DFT results

B1 magnesium monoxide by derived from a search for surface states (r2SCAN) → fraction of the bulk semilocal band gap retained at the surface 76 %